* LaMn2Ga2C (P4/mmm): PBEsol volume of the unit cell 86.73 Å³, number of atoms in the cell 6
* Cs2AgBiBr6 (caesium silver bismuth bromide) (P4/mmm): LDA cell volume (Z = 1) 340.2 Å³
* CuGaTeS (I2_12_12_1): r²SCAN+rVV10 cell volume V 359.2 Å³, number of atoms in the cell 16
* Nb5Ga3 (I4/mcm): PBEsol unit cell volume (Z = 4) 526.4 Å³